Computed values

When La2Y2O in P4/mmm is calculated with r2SCAN+rVV10, the shear modulus μ is 38 GPa and the elastic modulus is 94 GPa. When trirutile zinc antimonate is calculated with r²SCAN, the shear modulus μ is 95 GPa and the elastic modulus is 245.3 GPa. When ZrZnInGa in Pmmm is calculated with r²SCAN, the shear modulus μ is 61.6 GPa, the elastic modulus is 154 GPa, the Poisson's ratio is 0.25, the density is 7.75 g/cm^3, the K is 101 GPa and the A^U is 0.01. When dicobalt phosphide in Fm-3m is calculated with r²SCAN, the shear modulus μ is 125 GPa, the elastic modulus is 320 GPa, the Poisson's ratio is 0.28, the density is 7.43 g/cm^3, the K is 244 GPa and the A^U is 0.36. In experiments on Co2P (C23, Pnma), the density is 7.5 g/cm³. When Rb3Cu3As2 in R-3m is calculated with r2SCAN+rVV10, the shear modulus μ is 11.2 GPa, the elastic modulus is 29.5 GPa, the Poisson's ratio is 0.32, the density is 4.71 g/cm^3, the K is 26.8 GPa and the A^U is 2.9. When BaIn3Ga in Cmcm is calculated with r²SCAN, the shear modulus μ is 24.0 GPa, the elastic modulus is 60.8 GPa, the Poisson's ratio is 0.27, the density is 6.52 g/cm^3, the K is 43.1 GPa and the A^U is 0.17. When Pd9Au2In in P4/mmm is calculated with r²SCAN, the shear modulus μ is 44.6 GPa, the elastic modulus is 123 GPa, the Poisson's ratio is 0.38, the density is 13 g/cm^3, the K is 172 GPa and the A^U is 1.5. When Na2Mg5In3 in I4/mmm is calculated with r2SCAN+rVV10, the shear modulus μ is 16 GPa and the elastic modulus is 40 GPa. We ran r²SCAN on VCrAs2 in Pmc21 and found that its shear modulus μ is 76.8 GPa, its elastic modulus is 181 GPa, its Poisson's ratio is 0.18, its density is 6.41 g/cm^3, its K is 94.7 GPa and its A^U is 0.62. When La2Ir3CuGa4 in P-4m2 is calculated with r²SCAN, the shear modulus μ is 17.5 GPa, the elastic modulus is 50.2 GPa, the Poisson's ratio is 0.44, the density is 10.5 g/cm^3, the K is 130 GPa and the A^U is 3.2. We ran r²SCAN on ScPt5Ge in P4/mmm and found that its shear modulus μ is 86 GPa and its elastic modulus is 227 GPa. We ran r²SCAN on Sc4ON3 in Pm-3m and found that its shear modulus μ is 164 GPa and its elastic modulus is 391 GPa.